Compound  Space group  Functional  Remark  Result
molybdenum dibromide (MoBr2)  P21/c, monoclinic  r2SCAN+U+rVV10  -  magnetic moment per formula unit 4.00 μB
YMoN3  Pna21, orthorhombic  r²SCAN  -  net magnetic moment 0.00 μB/formula unit
KNaSe  P63/mmc, hexagonal  r2SCAN+rVV10  -  magnetic moment per formula unit 0.00 μB
Ti6VIr5  Cmmm, orthorhombic  r²SCAN  -  magnetic moment 0.00 μB per formula unit
La3NiGe2  Pnma, orthorhombic  r²SCAN  -  net magnetic moment 0.91 μB per formula unit
AgAuSe2  C2/m, monoclinic  r2SCAN+rVV10  -  total spin moment 0.00 μB/formula unit
MgFeO2  R-3m, rhombohedral  GGA-PBEsol  another spin order may be lower  total magnetic moment 4.0 μB per formula unit
MnFe4Ni3  C2, monoclinic  GGA-PBEsol  doubtful; another spin order may be lower  net moment 6.76 μB/formula unit
L12 MnNi3  Pm-3m, cubic  MS-PBEl  -  magnetic moment 5.43 μB/formula unit
antimonyl iodide (SbOI)  P4/nmm, tetragonal  vdW-DF3-opt2  -  net magnetic moment 0.00 μB per formula unit
Mn4GaAlB4  C2/m, monoclinic  GGA-PBE  another spin order may be lower  magnetic moment per formula unit 1.68 μB
Sr4Ca3Pd2  C2/m, monoclinic  r²SCAN  -  magnetic moment 0.00 μB per formula unit